Formula & Space group & System & Functional & Remark & Result & expt. \\
\hline
orthorhombic PdS2 & - & - & HSE06 + SOC & - & Seebeck coefficient at zero doping and T = 600 K -39 uV/K; Seebeck coefficient at zero doping and T = 900 K -8 uV/K & - \\
KCaMnCl6 & C2/c, monoclinic & - & r2SCAN+U+rVV10 & - & shortest Mn–Cl distance 2.32 angstrom; shortest Ca–Cl distance 2.64 angstrom; shortest K–Cl distance 3.03 angstrom & - \\
Cu2HgO3 & R-3m & - & r²SCAN & - & lowest zone-center optical phonon frequency (negative if imaginary) -107.8 cm⁻¹ & - \\
Y6TeO12 & R-3, rhombohedral & - & r²SCAN & - & one-dimensional rms displacement of Y atoms at 0 K 0.034 angstrom; one-dimensional rms displacement of Te atoms at 0 K 0.027 angstrom; one-dimensional rms displacement of O atoms at 0 K 0.055 angstrom & - \\
Y8P3S4 & C2/m, monoclinic & V_Y⁰ (next to 2 P and 3 S), 30-atom supercell, referenced to the pure elements & vdW-DF3-opt1 & doubtful: it includes the strain energy of another functional's geometry & defect formation enthalpy ΔH_f 3.06 eV & - \\
ZrNi4Zn8 & I4/mmm, tetragonal & - & r²SCAN & - & electronic density of states at the Fermi level N(E_F) 0.53 per eV per atom & - \\
Ti2Te & Cmcm, orthorhombic & - & r²SCAN & - & Im ε_inter at ħω = 0.5 eV 45; Im ε_inter at ħω = 0.75 eV 43; Im ε_inter at ħω = 1 eV 36; Im ε_inter at ħω = 1.25 eV 28; Im ε_inter at ħω = 1.5 eV 26; Im ε_inter at ħω = 2 eV 20 & - \\
(131) GaSbO4 surface & Cmmm, orthorhombic & O-terminated, with O and GaSb beneath, from the bulk band edges & r²SCAN & - & CBM depth below vacuum 5.36 eV & - \\
MgTiO3 & C2/m, monoclinic & - & r²SCAN & - & lowest zone-center optical phonon frequency (negative if imaginary) 113.7 cm⁻¹; Tr(κ_L)/3 at 300 K 11.70 W m⁻¹ K⁻¹; mean κ_lat of the monoisotopic crystal at T = 300 K 11.85 W m⁻¹ K⁻¹ & MgTiO3 (R-3): thermal conductivity = 6.7 W/(m K) (ceramic, 298 K, 1.7% porosity) \\
Sr2Rh4PdSn3 & P-4m2, tetragonal & - & r²SCAN & - & atomic volume 21.4 A^3/atom & - \\
RhIrZn2 & Fm-3m, cubic & - & r²SCAN & - & E_f -0.31 eV per atom & - \\
ScW2Al4 & I4/mmm, tetragonal & - & r²SCAN & - & V_zz(Sc) 0.36 ×10²¹ V/m²; EFG asymmetry (Sc) 0.00; absolute value of eQV_zz/h at the scandium nucleus 1.91 MHz; highest NQR transition frequency for Sc 0.410 MHz; V_zz(W) -35.5 ×10²¹ V/m²; EFG asymmetry (W) 0.00 & - \\
Li4Ba4MgB30 & P4/m, tetragonal & - & r²SCAN & - & calculated density 3.88 g/cc; energy of cohesion 5.54 eV per atom; D(E_F) 0.07 per eV per atom & - \\
BaZnCl4 & Pbcn, orthorhombic & electrons & HSE06 + SOC & - & absolute Seebeck coefficient S(T = 900 K) at doping level N = 1e+18 cm⁻³ -552 uV/K; absolute Seebeck coefficient S(T = 900 K) at doping level N = 1e+19 cm⁻³ -356 uV/K; absolute Seebeck coefficient S(T = 900 K) at doping level N = 1e+20 cm⁻³ -179 uV/K; absolute Seebeck coefficient S(T = 900 K) at doping level N = 1e+21 cm⁻³ -77 uV/K & - \\
Sc3RuPt2 & - & (10-10) film, slab thickness ca. 12 Å, Miller indices {211} in the underlying cubic lattice, Ir substitution at the outermost Pt positions & GGA-PBEsol & doubtful & near-Fermi-level density of states (DOS, window half-width ≈ 0.2 eV) 0.617 states/eV per atom & - \\
Y3Ag2Al9 & Immm, orthorhombic & - & r²SCAN & - & electrical resistivity at 300 K 31.0 μΩ·cm & - \\
WRh2Co & - & (100) film, about 8 Å thick ({0001} on the underlying hexagonal axes), with Cu for the outermost Co & GGA-PBEsol & - & mean distance to the closest neighbouring atom 2.522 angstrom; geometric thickness (center to center of the outermost atoms) 6.579 angstrom; d_NN between a substituted site and the rest of the film 2.627 angstrom & - \\
Ag4Au3Zn & Immm & - & r²SCAN & - & absorption cross section per particle volume (C_abs/V) for a small sphere immersed in water, 400 to 700 nm 38 μm²/μm³; absorption cross section per particle volume (C_abs/V) for a small sphere immersed in water, 700 to 1350 nm 0.74 μm²/μm³ & - \\
FrRb2Ga9 & I-4m2, tetragonal & - & r²SCAN & - & atomic volume 25.4 A^3/atom & - \\
InGaO3 & R-3, rhombohedral & Cl_O & HSE & - & (0/+) level relative to the valence band maximum 3.40 eV; (0/+) level's depth below the conduction band minimum 0.02 eV & - \\
Sr2AuP & R3m, rhombohedral & in the unit cell of Ba2AuP & N12 & - & bulk modulus B_0 15 GPa & - \\
SrLa2Se4 & I-42d, tetragonal & - & r2SCAN+rVV10 & - & energy above the convex hull 0.0 meV/atom; energy of cohesion 5.41 eV per atom; calculated density 5.97 g/cc & - \\
LiAcCu2As2 & P-3m1, trigonal & - & HSE & - & theoretical band-gap energy 0.00 eV & - \\
BaTm2ZnO5 & Pnma, orthorhombic & - & GGA-PBEsol & - & optical permittivity ε_opt 4.58 & - \\
Tl2CdTe2 & P2_1/m, monoclinic & - & PET-OMat-S (machine-learned potential) & - & E_f -0.27 eV per atom & - \\
zinc-blende HgSe & F-43m & - & r2SCAN+rVV10 & - & shortest Hg–Se distance 2.66 angstrom & - \\
Ti3Pd4 & R-3, rhombohedral & - & HSE & - & near-Fermi-level density of states (DOS, window half-width ≈ 0.4 eV) 0.583 states/eV per atom & - \\
(010) Mo6Ag surface & Fmmm, orthorhombic & 11.0 Å thick & BEEF-vdW & - & near-Fermi-level density of states (DOS, window half-width ≈ 0.2 eV) 0.786 states/eV per atom & - \\
PdCuZn & P2_1/m, monoclinic & - & r²SCAN & - & average Pd Bader charge -0.47 e; average Cu Bader charge 0.08 e; average Zn Bader charge 0.38 e & - \\
NbMoRh2Pt2Zn2 & C222, orthorhombic & - & r²SCAN & - & near-Fermi-level density of states (DOS, window half-width ≈ 0.2 eV) 0.589 states/eV per atom & - \\
ScHfSn & P4/nmm & - & GGA-PBEsol & - & lowest zone-center optical phonon frequency (negative if imaginary) 85.66 cm⁻¹; ρ_ph(300 K) in the ab plane 32.11 μΩ·cm; c-axis resistivity due to electron-phonon scattering at 300 K 109.9 μΩ·cm; dimensionless electron–phonon coupling λ_el-ph 0.345; electron mean free path λ (300 K) 5.020 nm & - \\
Er3Ag3Ga8 & Immm, orthorhombic & - & r²SCAN & - & average Er Bader charge 1.55 e; average Ag Bader charge -0.44 e; average Ga Bader charge -0.41 e & - \\